At the HSE06 level, thallium bismuth telluride (No. 160) shows an E_f of -0.33 eV atom⁻¹.

According to HSE06, V_Mg in FMg₂N (No. 141) has a (-1/-2) charge transition level above the VBM of 1.34 eV and a (-1/-2) charge transition level below the CBM of 2.26 eV.

At the r²SCAN+rVV10 with HSE06 band edges level, the tetragonal Si₃Ge(112) [diamond structure (110)]/half-Heusler YPtSb(110) interface, coincidence cell 2 shows a VBO (film relative to the substrate) of -0.223 eV and a CBO (film relative to the substrate) of -0.0408 eV.

At the Boltzmann equation in r²SCAN level, Ag₄CdSi₂Te₇ (No. 5) (temperature: 300) shows a κ_l,avg (300 K, phonon BTE, r2SCAN) of 0.63 W m⁻¹ K⁻¹, a lowest directional κ_L at 300 K (r2SCAN, phonon BTE) of 0.60 W m⁻¹ K⁻¹, a κ_ph anisotropy ratio (max/min, 300 K, r2SCAN-BTE) of 1.11, an average frequency-normalised phonon linewidth at 300 K (Boltzmann transport, r2SCAN) of 5.81 % and a r2SCAN BTE coherent share of κ_lat at 300 K of 18.69 %.